Computed values

monoclinic Li₂In₂SiS₆ (Cc) by r²SCAN => Fröhlich-model mass m* of valence-band holes 1.2 m_0, electron Fröhlich mass 0.42 m_0